DFT results

CdNaP [#194] was studied in r²SCAN, where its hole mass (harmonic mean over directions) equals 0.146 m_e.

Within PBEsol, inverse Heusler SnRuMn2 (remark: doubtful: the cells may be in different spin or electronic states, so their differences needn't come from the stated change) is found to have a lowest optical phonon at the zone centre (negative if imaginary) of 136.2 cm⁻¹.